DFT results

Co2OF3 [Cmcm] was studied in r2SCAN+U, where its on-site magnetic moment m_O equals 0.34 Bohr magnetons.
Ru₂BaO₈ [No. 12] was studied in DFT (r2SCAN), where its on-site magnetic moment m_Ru equals 0.39 Bohr magnetons.